Calculated properties

We ran r2SCAN meta-GGA on BiInNi₂Ti₂ (I4̄2d) and found that its volume is 17.8 Å³/atom.